Ba3As2 (Pnma) by r2SCAN+rVV10 -> volume of the unit cell (Z = 4) 740.2 Å³, volume per atom 37.01 Å³
Pb$_2$SSe (P3m1, #156) by LDA+U (remark: doubtful) -> volume of the unit cell (4 atoms) 128.7 Å³
KBeVO$_4$ (I-4, #82) by r2SCAN -> volume of the unit cell (Z = 2) 209.4 Å³
Ba2PdZn3 (Fmmm) by r2SCAN -> volume of the unit cell 1315 Å³, number of formula units Z 8, volume per atom 27.39 Å³
MgPtAu$_3$ScO$_6$ (P6$_3$22, #182) by r2SCAN -> volume of the unit cell 314.2 Å³, number of atoms in the cell 24
DyAgSi (P-62m, #189) by MACE-MPA-0 (machine-learned potential) -> volume of the unit cell 180.9 Å³, number of atoms in the cell 9
Pt$_5$Ni$_3$ (I-4m2, #119) by PBEsol -> volume of the unit cell (Z = 2) 215.2 Å³
KPaN$_2$ (R-3m, #166) by r2SCAN -> volume of the unit cell (hexagonal axes, 12 atoms) 214.8 Å³
CaMnZnAs$_2$ (P3m1, #156) by r2SCAN -> volume of the unit cell (Z = 1) 106.0 Å³
InGaSb$_2$ (Pmn2$_1$, #31) by LDA -> volume of the unit cell 245.1 Å³, number of atoms in the cell 8
WIr$_2$Si$_2$ (P-3m1, #164) by PET-MAD-S 1.6 (machine-learned potential) (remark: doubtful: it relaxed to a cell whose proportions differ from the given one's by over 8%) -> volume of the unit cell (Z = 1) 75.08 Å³
Sr2MnSnO6 (P-3m1) by PBE -> volume of the unit cell 145.7 Å³, number of atoms in the cell 10, volume per atom 14.57 Å³
TaRhNi$_2$ (P4/mmm, #123) by r2SCAN+rVV10+SOC -> volume of the unit cell (Z = 1) 50.97 Å³
scheelite-type PbWO4 (I41/a) by vdW-DF2 -> volume of the unit cell 398.2 Å³, number of formula units Z 4
HfZr$_2$Zn$_3$ (P4/mmm, #123) by SOGGA -> volume of the unit cell (6 atoms) 105.2 Å³, volume per atom 17.53 Å³
RuCu$_3$Al$_4$ (Cmmm, #65) by HSE12s+SOC -> volume of the unit cell 210.6 Å³, number of formula units Z 2
disilver sulfide (Pn-3m, #224) by PBEsol -> volume of the unit cell (6 atoms) 151.7 Å³
Ba$_2$ZnRuO$_6$ (Fm-3m, #225) by r2SCAN -> volume of the unit cell (40 atoms) 525.2 Å³
GeGaBiSe (P3m1) by r2SCAN+D3(BJ) -> volume of the unit cell (4 atoms) 112.3 Å³
Sc$_4$MgAg$_5$ (P4/mmm, #123) by r2SCAN -> volume of the unit cell (10 atoms) 195.9 Å³
titanium(IV) oxide (P4$_2$/nmc, #137) by rigid-ion Morse (force field) (remark: doubtful: it relaxed to a cell whose proportions differ from the given one's by over 8%) -> volume of the unit cell 69.22 Å³, number of formula units Z 2
KCrAs2O7 (C2) by PBEsol -> volume of the unit cell 389.7 Å³, number of atoms in the cell 22
NbSi2C3 (I-4m2) by PBEsol -> volume of the unit cell 138.9 Å³, number of atoms in the cell 12
HgCd$_2$SeS$_2$ (Imm2, #44) by r2SCAN+rVV10 -> volume of the unit cell 315.5 Å³, number of atoms in the cell 12, volume per atom 26.29 Å³